Computed values

Calculations on CaIrAl6 in P4/mmm with DFT (r2SCAN) yield a ħω_p of 5.24 eV, a r.m.s. Fermi speed of 7.88 ×10⁵ m/s, a ρλ of 14.7 ×10⁻¹⁶ Ω m², an ω_p,min of 4.40 eV, a ħω_p (max) of 5.62 eV and a figure of merit ρλ along the optimal transport axis of 12.7 ×10⁻¹⁶ Ω m².
With DFT (r2SCAN), we obtain for GdAu2Si2 in I4/mmm a ħω_p of 4.40 eV, a r.m.s. Fermi speed of 7.53 ×10⁵ m/s, a ρλ of 20.4 ×10⁻¹⁶ Ω m², an ω_p,min of 4.16 eV, a ħω_p (max) of 4.51 eV and a figure of merit ρλ along the optimal transport axis of 20.1 ×10⁻¹⁶ Ω m².